Simulation summary

Crystal & Symmetry & Theory & Remark & Result \\
\hline
C15 ScNi₂ & - & DFT-PBE & - & conventional cell volume 330.7 Å³; number of atoms in the cell 24 \\
yellow-phase CsSnI₃ & - & RPBE & - & volume of the unit cell (Z = 4) 1070 Å³ \\
Na₃AgS₂ & R3̄c & DFT (r2SCAN) & - & unit cell volume (hexagonal axes) 832.7 Å³; number of atoms in the cell 36 \\
Li₂AlH₅ & P4/mmm & r2SCAN+SOC & - & unit cell volume (Z = 1) 80.91 Å³ \\
NaZnSb & P4/nmm & DFT (r2SCAN) & - & unit cell volume 145.1 Å³; number of atoms in the cell 6; volume per atom 24.18 Å³ \\
Al₂Ge₂TeSe & P2/m & rev-vdW-DF2 & - & cell volume (12 atoms) 319.1 Å³ \\
Ca₂MgCoRh & C2/c & hybrid DFT (HSE06) & doubtful & conventional cell volume 449.8 Å³; number of formula units Z 4 \\
Ba(N₃)₂ & C2/m & DFT (r2SCAN) & - & unit cell volume 248.5 Å³; number of atoms in the cell 14; volume per atom 17.75 Å³ \\
Ba3Y & P4/mmm & DFT (r2SCAN) & - & conventional cell volume (Z = 1) 217.8 Å³ \\
V10Os & C2/m & MACE-MPA-0 (machine-learned potential) & - & unit cell volume (22 atoms) 296.6 Å³ \\
ZnBe2N2 & R-3m & DFT-PBEsol & - & unit-cell volume (hexagonal axes) 246.3 Å³; number of formula units Z 6 \\
LuZrGe & P4/nmm & DFT (r2SCAN) & - & unit cell volume (6 atoms) 132.8 Å³; volume per atom 22.13 Å³ \\
Na₂LaYTe₂S₂ & P2/m & vdW-DF2 & - & conventional cell volume (Z = 1) 249.9 Å³; volume per atom 31.24 Å³ \\
Mg3Zn5S7Se & P3m1 & PET-MAD-S 1.6 (machine-learned potential) & - & unit cell volume (16 atoms) 337.9 Å³ \\
AgLi₂PSe₄ & I4̄2m & DFT (r2SCAN) & - & conventional cell volume (16 atoms) 370.7 Å³ \\
Cs₂Te & Pnma & HSE06+D3 & - & cell volume (12 atoms) 550.3 Å³ \\
Rb3KIn4As4H4 & R3m & DFT-PBEsol & - & unit cell volume (hexagonal axes) 1217 Å³; number of formula units Z 3 \\
SiGe & Pmma & DFT (LDA) & - & volume of the unit cell 84.42 Å³; number of formula units Z 2; volume per atom 21.11 Å³ \\
ZnFe₃O₄ & C2/c & r2SCAN+U & - & cell volume (32 atoms) 325.1 Å³ \\
Rb4In4PoTe3 & Cm & DFT (r2SCAN) & - & cell volume V (Z = 2) 968.6 Å³ \\
InRu₂Al₃ & P4/mmm & DFT (r2SCAN) & - & conventional cell volume 90.73 Å³; number of atoms in the cell 6 \\
irarsite (IrAsS) & P2₁3 & DFT-PBE & - & conventional cell volume 199.4 Å³; number of formula units Z 4 \\
Ti₃Tc₂Al & P3̄m1 & DFT (r2SCAN) & - & cell volume V 90.66 Å³; number of atoms in the cell 6 \\
UAu4Cd2 & I4/mmm & DFT (r2SCAN) & - & volume of the conventional unit cell (Z = 2) 284.1 Å³ \\